Calculated properties

Crystal; Symmetry; System; Theory; Vacuum work function [eV]
(001)-oriented tetragonal UHf3C4 surface; P4/nmm, No. 129; -; PBEsol; 2.13
(110)-oriented tetragonal MnGaSi surface; P4/nmm, No. 129; -; r2SCAN; 4.09
(111)-oriented tetragonal Sc4TaRu5 surface; P4/mmm, No. 123; -; r2SCAN; 4.02
(100)-oriented monoclinic LaVOSe2 surface; C2/m, No. 12; terminated by a half layer of Se, with Se and 2 V beneath; r2SCAN; 5.07
C14 Laves phase TiFe2; P63/mmc; (0001) surface, ending in Fe over Ti; r2SCAN; 3.66
ZrRh3B; Pm-3m; (110) surface, ending in half a plane of Rh over ZrRhB; r2SCAN; 4.02
Zr6Pb2O; P4/mnc; (100) surface, ending in Zr over half a plane of Zr and Zr2Pb2O; r2SCAN; 3.35
(010)-oriented orthorhombic Ti2NbSi6 surface; C222, No. 21; terminated by a half layer of Nb, with 2 Si beneath; r2SCAN; 3.97
(0001)-oriented hexagonal Y3Sc3NiTe2 surface; P-62m, No. 189; Y3Ni-terminated, with Sc3Te2 beneath; r2SCAN; 3.37
(110)-oriented phi-AgIn2 surface; I4/mcm, No. 140; terminated by a half layer of In, with In beneath; r2SCAN; 4.05
(100)-oriented tetragonal Ti4Al5 surface; I4/mmm, No. 139; -; r2SCAN; 3.85
(10-10)-oriented hexagonal La2PtAs2 surface; P63/mmc, No. 194; 15.0 Å thick film; r2SCAN; 3.11
La4CoSn; C2/m; (010) surface; r2SCAN; 2.97
(111)-oriented cubic Cr4GeTe8 surface; F-43m, No. 216; Ge-terminated, with 4 Te beneath; r2SCAN+rVV10; 5.41
CoSn; P213; (100) surface; r2SCAN; 4.29
(001)-oriented tetragonal CaNi2Si2 surface; I4/mmm, No. 139; Si-terminated, with 2 Ni beneath; r2SCAN; 4.65
(11-20)-oriented hexagonal Hf4GaGeC2 surface; P-6m2, No. 187; 4.9 Å thick film; r2SCAN; 3.44
(11-20)-oriented rhombohedral Gd2CCl surface; R-3m, No. 166; 7.3 Å thick film; r2SCAN; 2.52
(11-20)-oriented hexagonal ordered Sc2Ga0.5Al0.5N surface; P-6m2, No. 187; 8.0 Å thick film; HSE06; 2.75
(100)-oriented cubic Sr11In3Ga4 surface; Fm-3m, No. 225; terminated by 4 Sr, with 4 Sr and 4 Ga beneath; r2SCAN; 2.41
(110)-oriented tetragonal Hf2TiN3 surface; I4/mmm, No. 139; -; r2SCAN; 2.22
(001)-oriented tetragonal CuMg6ZnO8 surface; P4/mmm, No. 123; Mg2O2-terminated, with CuMgO2 beneath; r2SCAN; 3.32
(100)-oriented monoclinic RhSi3P3 surface; P21, No. 4; Si-terminated, with P, P, Si and Si beneath; r2SCAN; 5.01
(100)-oriented tetragonal YNi4Sn6 surface; I-42m, No. 121; 10.1 Å thick film; HSE06; 4.38
(001)-oriented orthorhombic MoRu6Al5 surface; Immm, No. 71; 12.7 Å thick film; LDA; 4.77
VCr2Ga; Ama2; (100) surface, ending in half a plane of Cr over VCrGa, pattern: 2 of 2 that end so; r2SCAN; 4.18
(20-21)-oriented hexagonal LaPd2Cd3 surface; P6/mmm, No. 191; -; PBEsol; 3.69
(110)-oriented tetragonal RhPt5 surface; P4/mmm, No. 123; 7.8 Å thick film; r2SCAN+SOC; 5.55
(0001)-oriented hexagonal NbRu3 surface; P63/mmc, No. 194; 8.7 Å thick film; rMS-RPBEl; 4.33
(10-12)-oriented hexagonal ordered Zr0.5Ti0.5CrGe surface; P-62m, No. 189; -; r2SCAN; 3.50
(021)-oriented monoclinic Mg2Ni7 surface; C2/m, No. 12; -; r2SCAN; 4.27
Mg2YNi; -; slab cut parallel to the (001) plane, roughly 12 angstroms thick, using the ordered phase's crystallographic axes, outermost magnesium atoms replaced by cadmium; PBEsol; 3.86